First-principles data

formula	symmetry	case	functional	remark	result
TaPt2	Cmcm	at 600 K	r2SCAN meta-GGA	-	median heat-carrier MFP 4.3 nm; median heat-carrier speed 2.0 km/s; median phonon lifetime (heat-carrying modes) 1.8 ps
cubic perovskite SrSiO3	-	O self-interstitial (O_{i})	r2SCAN with HSE06 band edges	-	transition level (0/2−) above Ev 4.42 eV; transition level (0/2−) below Ec 0.29 eV
baddeleyite-type HfO2	-	pair made of a Sn-for-Hf substitution and Li in an interstitial position (Sn_{Hf}–Li_{i})	HSE06 hybrid DFT	-	Eb for Sn_{Hf}^{0} + Li_{i}^{+} -> (Sn_{Hf}-Li_{i})^{+} (positive means attraction) 0.21 eV; Eb for Sn_{Hf}^{2-} + Li_{i}^{+} -> (Sn_{Hf}-Li_{i})^{-} (positive means attraction) 0.73 eV
CaCoAsO4F	C2/c, #15	neutral Ca-on-Co antisite defect (CaCo), 32 atoms per supercell	PBEsol+U	-	total spin magnetic moment of the cell 9 μ_B; highest spin magnetic moment among all atomic sites 2.750 μ_B
Ca2Ir2Cu	Immm	-	r2SCAN meta-GGA	-	ħω_p,a 2.5 eV; plasma frequency along the b axis 7.0 eV; Drude plasma energy ħω_p in the c direction 2.0 eV
α-LiGaO2	R-3m, #166	temperature: 300 K	r2SCAN meta-GGA	-	median vg (heat carriers, lowest-κ direction) 3.2 km/s; median τph (heat carriers, lowest-κ direction) 7.6 ps
amorphous FeCoTaCr alloy (atomic ratio Fe:Co:Ta:Cr = 57:21:12:10)	-	-	r2SCAN meta-GGA	a learned potential made the glass	mass density (ρ) 9.37 g/cm³
Ag2PbO2	C2/c, #15	-	r2SCAN meta-GGA	-	Ag rms displacement from equilibrium along a, ⟨u_a²⟩^(1/2), at 298 K 0.125 Å; rms displacement of Ag along the b axis at 298 K 0.151 Å; root-mean-square displacement of silver along the c axis at 298 K 0.128 Å; Pb rms displacement from equilibrium along a, ⟨u_a²⟩^(1/2), at 298 K 0.116 Å; rms displacement of Pb along the b axis at 298 K 0.116 Å; root-mean-square displacement of lead along the c axis at 298 K 0.119 Å
SrNiAl2	R3m	-	vdW-DF-cx	doubtful: it includes the strain energy of another functional's geometry	enthalpy of formation -0.3 eV/atom
A15 V3Au	-	-	BLYP	-	lowest optical phonon frequency at Γ (imaginary shown as negative) 70.94 cm-1
RbCuScCl6	C2, #5	-	r2SCAN+rVV10 shifted to the HSE06 gap	-	direct-transition absorption onset at α = 1 × 10⁴ cm⁻¹ 3.17 eV; calculated absorption threshold measured from the band-gap energy 0.29 eV; direct-transition absorption onset at α = 10 × 10⁴ cm⁻¹ 3.85 eV; linear absorption coefficient (direct transitions, 589 nm) 0.00 per μm; ideal PCE at 0.5 μm absorber thickness (direct transitions only) 1.1 %
magnesite (MgCO3)	R-3c, #167	Al-for-Mg substitution (AlMg)	r2SCAN with HSE06 band edges	further charges may be stable	zero-phonon transition energy for hole capture by the q = 0 defect 6.34 eV; relaxation energy for hole capture in charge state 0 0.53 eV; mean phonon energy ħω for hole capture at q = 0 107 meV; lower-bound estimate of the Huang–Rhys parameter S for hole trapping in charge state 0 4.9; classical barrier for nonradiative hole capture in charge state 0 16.02 eV; emission maximum assuming radiative hole capture by a center of charge 0 5.82 eV
(100) Ni4In surface	I4/m, #87	-	r2SCAN meta-GGA	-	surface formation energy 1.7 J m⁻²
TlBi3O4I2	Amm2	-	r2SCAN meta-GGA	-	hull distance 34 meV atom⁻¹; energy of cohesion 3.39 eV/atom; calculated density 8.18 g/cm³; formation energy with SOC -0.959 eV/atom
YNiSiN	P4/nmm, #129	-	r2SCAN meta-GGA	-	Y 4d contribution to N(EF) in states per eV per Y atom 0.38; Ni 3d contribution to N(EF) in states per eV per Ni atom 0.66; Si 3p contribution to N(EF) in states per eV per Si atom 0.29; N 2p contribution to N(EF) in states per eV per N atom 0.13
NiBi2O6	P4_2/mnm, #136	FM spin arrangement	BEEF-vdW	-	total magnetic moment per atom 0.2 μB per atom
LuCuB5O10	Ibam	-	r2SCAN+U	-	dNN(B–O) 1.34 Å; dNN(Cu–O) 1.97 Å; dNN(Lu–O) 2.22 Å
BaThSb2	R-3m, #166	-	the RPA on the volume (on r2SCAN's orbitals)	-	V_RPA 36.87 Å3/atom
Zr2MoIn	P4/mmm, #123	-	r2SCAN meta-GGA	-	shear modulus G 48 GPa; Young's modulus 127 GPa
6H-Ba3NiRu2O9	-	-	HSE06 hybrid DFT	-	largest sphere-integrated Ni moment magnitude 1.74 μ_B; largest sphere-integrated Ru moment magnitude 1.51 μ_B; largest sphere-integrated O moment magnitude 0.24 μ_B
La3SbTe2	P-3m1, #164	-	r2SCAN+rVV10	-	bulk modulus 60 GPa
SrMgZn2	R-3m	-	DFT (PBEsol)	-	atomic volume 25 Å3/atom
Cs2UO2Br4	P2_1/c, #14	-	r2SCAN+rVV10	-	stiffness matrix element C44 8.2 GPa; stiffness matrix element C55 6.3 GPa; stiffness matrix element C66 4.2 GPa; stiffness matrix element C15 0.3 GPa; stiffness matrix element C25 0.6 GPa; stiffness matrix element C35 0.1 GPa
(SOF3)(BF4)	R3m	-	HSE06 hybrid DFT	-	calculated band gap 7.3 eV